Simulation summary

Rb3Er(PO4)2 (space group No. 164), (10-10) face, outermost layer Rb (out of RbPO), subsurface O, PO (out of RbPO) and 2 O, from the bulk band edges
functional: DFT (r2SCAN)
remark: 4f levels left out
valence band maximum below the vacuum level: 4.9 eV